## Si0.6Sr0.4O0.85N0.5 glass
r²SCAN results
remark: a learned potential made the glass
formation energy per atom (ΔEf): -2.371 eV atom⁻¹

## MgO–SiO2–Al2O3 glass (57.7 mol% MgO, 39.2 mol% SiO2, 3.1 mol% Al2O3)
r²SCAN results
remark: a learned potential made the glass
formation energy per atom (ΔEf): -2.934 eV atom⁻¹

## Al2O3–SiO2 glass (58.7 mol% Al2O3, 41.3 mol% SiO2)
r²SCAN results
remark: a learned potential made the glass
formation energy per atom (ΔEf): -3.051 eV atom⁻¹

## Si0.75Ta0.16Ti0.09O1.06N0.68 glass
r²SCAN results
remark: a learned potential made the glass
formation energy per atom (ΔEf): -2.098 eV atom⁻¹

## Si0.59Al0.41O0.9N0.6 glass
r²SCAN results
remark: a learned potential made the glass
formation energy per atom (ΔEf): -2.167 eV atom⁻¹

## amorphous Mg54Al36Si10 oxide
r²SCAN results
remark: a learned potential made the glass
formation energy per atom (ΔEf): -2.954 eV atom⁻¹

## amorphous Al46Si32Sr22 oxide
r²SCAN results
remark: a learned potential made the glass
formation energy per atom (ΔEf): -3.131 eV atom⁻¹